DFT results

1. stannite-type copper zinc germanium selenide: PET-OMAD-S (machine-learned potential) unit cell volume (16 atoms) 342.1 Å³
2. SbNbF8 [C2/m]: PBE+D3(BJ) unit cell volume (20 atoms) 295.6 Å³
3. α-PbO2-type silica: r2SCAN0 conventional cell volume 89.88 Å³, number of formula units Z 4
4. Rb2Cu2TiS4 [P42/mcm]: r2SCAN0 cell volume V (Z = 2) 418.0 Å³, volume per atom 23.22 Å³